1. LuLaO2 [R-3m], (11-20) surface, 5.1 Å film: r2SCAN mean distance to the nearest neighbour 2.320 Å, distance between the film's outermost nuclei 3.705 Å, shortest distance between two atoms 2.207 Å
2. HfPdGeSi [Pmn21], on the lattice of TiPdGeSi: PBEsol mean distance to the nearest neighbour 2.550 Å, mean distance from the Hf site to its 10 nearest neighbours 2.746 Å
3. As₂W [C2/m, monoclinic], +2.4% biaxial (100) strain at constant perpendicular cell length: r2SCAN mean distance to the nearest neighbour 2.571 Å, shortest distance from As to its first shell of neighbours 2.464 Å, longest distance from As to its first shell of neighbours 3.004 Å
4. Nb₅Si₃ [I4/mcm, tetragonal], -3.6% biaxial (110) strain at constant perpendicular cell length: r2SCAN mean distance to the nearest neighbour 2.506 Å, shortest distance from Nb to its first shell of neighbours 2.516 Å, longest distance from Nb to its first shell of neighbours 3.146 Å